Formula	Symmetry	Case	Method	Remark	Result
La₄Bi₂S₉	Pnma	bismuth vacancy defect, site 4c at 0.43 0.25 0.44	r2SCAN+rVV10 with HSE06 band edges	further charges may be stable	zero phonon line (electron capture at charge -2) 0.94 eV; relaxation energy (electron capture at charge -2) 0.43 eV; mean phonon energy (electron capture at charge -2) 27 meV; lower bound on the Huang Rhys factor (electron capture at charge -2) 15.9; classical barrier to nonradiative capture (electron capture at charge -2) 0.15 eV; emission peak if radiative (electron capture at charge -2) 0.51 eV
brannerite-type ZnV₂O₆	C2/m	nickel-for-zinc substitution	r2SCAN with HSE06 band edges	-	zero phonon line (electron capture at charge +1) 2.74 eV; relaxation energy (electron capture at charge +1) 0.75 eV; mean phonon energy (electron capture at charge +1) 75 meV; emission peak if radiative (electron capture at charge +1) 1.99 eV; emission width at 300 K (electron capture at charge +1) 0.59 eV
ZrNBr	R-3m	V on Zr's site	r2SCAN+rVV10 with HSE06 band edges	-	zero phonon line (hole capture at charge 0) 1.57 eV; relaxation energy (hole capture at charge 0) 0.60 eV; mean phonon energy (hole capture at charge 0) 58 meV; lower bound on the Huang Rhys factor (hole capture at charge 0) 10.5; classical barrier to nonradiative capture (hole capture at charge 0) 0.38 eV; emission peak if radiative (hole capture at charge 0) 0.96 eV
B-Ta₂O₅	-	ruthenium-for-tantalum substitution	r2SCAN with HSE06 band edges	further charges may be stable	zero phonon line (hole capture at charge -1) 2.61 eV; relaxation energy (hole capture at charge -1) 0.65 eV; mean phonon energy (hole capture at charge -1) 88 meV; lower bound on the Huang Rhys factor (hole capture at charge -1) 7.4; classical barrier to nonradiative capture (hole capture at charge -1) 1.47 eV; emission peak if radiative (hole capture at charge -1) 1.96 eV
rhombohedral BaTiO₃	R3m	nickel interstitial defect	HSE	further charges may be stable	zero phonon line (hole capture at charge +1) 2.80 eV; relaxation energy (hole capture at charge +1) 1.54 eV; mean phonon energy (hole capture at charge +1) 62 meV; lower bound on the Huang Rhys factor (hole capture at charge +1) 24.7; classical barrier to nonradiative capture (hole capture at charge +1) 0.26 eV; emission peak if radiative (hole capture at charge +1) 1.26 eV
Cd2SeS	P-4m2	S vacancy	r2SCAN+rVV10 with HSE06 band edges	-	zero phonon line (electron capture at charge +1) 1.14 eV; mean phonon energy (electron capture at charge +1) 10 meV; classical barrier to nonradiative capture (electron capture at charge +1) 0.01 eV
fluorite CaF₂	-	sodium-for-calcium substitution	DD-RSH-CAM	further charges may be stable	zero phonon line (electron capture at charge 0) 9.49 eV; relaxation energy (electron capture at charge 0) 3.87 eV; mean phonon energy (electron capture at charge 0) 60 meV; lower bound on the Huang Rhys factor (electron capture at charge 0) 64.5; classical barrier to nonradiative capture (electron capture at charge 0) 2.04 eV; emission peak if radiative (electron capture at charge 0) 5.62 eV
CsErCdTe₃	Cmcm	cadmium-on-erbium antisite defect	r2SCAN+rVV10 with HSE06 band edges	further charges may be stable	zero phonon line (electron capture at charge 0) 1.80 eV; relaxation energy (electron capture at charge 0) 0.67 eV; mean phonon energy (electron capture at charge 0) 11 meV; lower bound on the Huang Rhys factor (electron capture at charge 0) 59.5; classical barrier to nonradiative capture (electron capture at charge 0) 0.47 eV; emission peak if radiative (electron capture at charge 0) 1.12 eV
SiS2-type BeI₂	-	copper-for-beryllium substitution	r2SCAN+rVV10 with HSE06 band edges	-	zero phonon line (electron capture at charge 0) 3.20 eV; relaxation energy (electron capture at charge 0) 0.23 eV; mean phonon energy (electron capture at charge 0) 36 meV; lower bound on the Huang Rhys factor (electron capture at charge 0) 6.4; classical barrier to nonradiative capture (electron capture at charge 0) 9.51 eV; emission peak if radiative (electron capture at charge 0) 2.97 eV
RbNa2TmF6	R3	F vacancy, site 9b at 0.01 0.34 0.13	r2SCAN with HSE06 band edges	-	zero phonon line (hole capture at charge 0) 7.06 eV; relaxation energy (hole capture at charge 0) 1.58 eV; mean phonon energy (hole capture at charge 0) 34 meV; lower bound on the Huang Rhys factor (hole capture at charge 0) 46.7; classical barrier to nonradiative capture (hole capture at charge 0) 4.73 eV; emission peak if radiative (hole capture at charge 0) 5.48 eV
Mg₂SiO₄	Cmc2₁	silicon-on-magnesium antisite defect, site 4a at 0 0.36 0.17	r2SCAN with HSE06 band edges	further charges may be stable	zero phonon line (hole capture at charge 0) 4.87 eV; relaxation energy (hole capture at charge 0) 2.11 eV; mean phonon energy (hole capture at charge 0) 66 meV; lower bound on the Huang Rhys factor (hole capture at charge 0) 32.1; emission peak if radiative (hole capture at charge 0) 2.76 eV
K₂ZrSi₃O₉	P6₃/m	potassium vacancy defect	r2SCAN with HSE06 band edges	further charges may be stable	zero phonon line (electron capture at charge 0) 5.16 eV; relaxation energy (electron capture at charge 0) 1.54 eV; mean phonon energy (electron capture at charge 0) 72 meV; lower bound on the Huang Rhys factor (electron capture at charge 0) 21.3; classical barrier to nonradiative capture (electron capture at charge 0) 2.12 eV; emission peak if radiative (electron capture at charge 0) 3.62 eV
Ca7NbSi4O17F	Pc	O vacancy, site 2a at 0.64 0.27 0.18	r2SCAN with HSE06 band edges	further charges may be stable	zero phonon line (hole capture at charge +1) 3.34 eV; relaxation energy (hole capture at charge +1) 1.57 eV; mean phonon energy (hole capture at charge +1) 61 meV; emission peak if radiative (hole capture at charge +1) 1.77 eV; emission width at 300 K (hole capture at charge +1) 0.80 eV
alpha-MoTe₂	-	iodine-for-tellurium substitution	HSE	-	zero phonon line (hole capture at charge 0) 0.78 eV; relaxation energy (hole capture at charge 0) 0.17 eV; mean phonon energy (hole capture at charge 0) 22 meV; lower bound on the Huang Rhys factor (hole capture at charge 0) 7.6; classical barrier to nonradiative capture (hole capture at charge 0) 0.55 eV; emission peak if radiative (hole capture at charge 0) 0.61 eV
zinc-blende MgSe	F-43m	interstitial H	r2SCAN+rVV10 with HSE06 band edges	-	zero phonon line (electron capture at charge 0) 2.10 eV; mean phonon energy (electron capture at charge 0) 25 meV; classical barrier to nonradiative capture (electron capture at charge 0) 0.26 eV
Ge₇Si₂₅	P1	silicon vacancy defect, site 1a at 0.87 0.88 0.13	r2SCAN with HSE06 band edges	further charges may be stable	zero phonon line (hole capture at charge -2) 0.88 eV; relaxation energy (hole capture at charge -2) 0.19 eV; mean phonon energy (hole capture at charge -2) 19 meV; lower bound on the Huang Rhys factor (hole capture at charge -2) 9.6; classical barrier to nonradiative capture (hole capture at charge -2) 0.66 eV; emission peak if radiative (hole capture at charge -2) 0.70 eV
CsTbZnSe₃	Cmcm	terbium-on-cesium antisite defect	r2SCAN+rVV10 with HSE06 band edges	further charges may be stable	zero phonon line (hole capture at charge 0) 1.94 eV; relaxation energy (hole capture at charge 0) 0.88 eV; emission peak if radiative (hole capture at charge 0) 1.06 eV; emission width at 300 K (hole capture at charge 0) 0.51 eV
alpha-AlF3	R-3c	O on F's site	r2SCAN with HSE06 band edges	-	zero phonon line (electron capture at charge 0) 5.28 eV; relaxation energy (electron capture at charge 0) 1.86 eV; mean phonon energy (electron capture at charge 0) 73 meV; lower bound on the Huang Rhys factor (electron capture at charge 0) 25.6; classical barrier to nonradiative capture (electron capture at charge 0) 1.57 eV; emission peak if radiative (electron capture at charge 0) 3.42 eV
HfSnO₄	Cmmm	oxygen self-interstitial	r2SCAN with HSE06 band edges	further charges may be stable	zero phonon line (hole capture at charge -2) 2.35 eV; classical barrier to nonradiative capture (hole capture at charge -2) 0.14 eV
2H-WSe₂	P6₃/mmc	phosphorus-for-tungsten substitution	DD-RSH-CAM	-	zero phonon line (electron capture at charge 0) 0.97 eV; relaxation energy (electron capture at charge 0) 0.04 eV; emission peak if radiative (electron capture at charge 0) 0.93 eV; emission width at 300 K (electron capture at charge 0) 0.11 eV
Sc2W3O12	Pbcn	Mg on Sc's site	r2SCAN with HSE06 band edges	-	zero phonon line (electron capture at charge 0) 4.43 eV; relaxation energy (electron capture at charge 0) 0.96 eV; mean phonon energy (electron capture at charge 0) 76 meV; lower bound on the Huang Rhys factor (electron capture at charge 0) 12.6; classical barrier to nonradiative capture (electron capture at charge 0) 3.17 eV; emission peak if radiative (electron capture at charge 0) 3.48 eV
LaAg3P2S8	C2/c	Cl on S's site, site 8f at 0.14 0.25 0.31	r2SCAN with HSE06 band edges	further charges may be stable	zero phonon line (electron capture at charge +1) 1.54 eV; relaxation energy (electron capture at charge +1) 1.10 eV; mean phonon energy (electron capture at charge +1) 22 meV; lower bound on the Huang Rhys factor (electron capture at charge +1) 49.7; classical barrier to nonradiative capture (electron capture at charge +1) 0.04 eV
LaCO	C2/m	oxygen vacancy defect	r2SCAN with HSE06 band edges	further charges may be stable	zero phonon line (hole capture at charge +1) 2.99 eV; relaxation energy (hole capture at charge +1) 0.81 eV; mean phonon energy (hole capture at charge +1) 37 meV; lower bound on the Huang Rhys factor (hole capture at charge +1) 21.7; classical barrier to nonradiative capture (hole capture at charge +1) 1.47 eV; emission peak if radiative (hole capture at charge +1) 2.18 eV
ordered Ge₀.₇₅Si₀.₂₅O₂	P3₂21	phosphorus-for-silicon substitution	r2SCAN with HSE06 band edges	further charges may be stable	zero phonon line (hole capture at charge 0) 4.92 eV; relaxation energy (hole capture at charge 0) 2.19 eV; mean phonon energy (hole capture at charge 0) 63 meV; lower bound on the Huang Rhys factor (hole capture at charge 0) 35.0; classical barrier to nonradiative capture (hole capture at charge 0) 0.85 eV; emission peak if radiative (hole capture at charge 0) 2.72 eV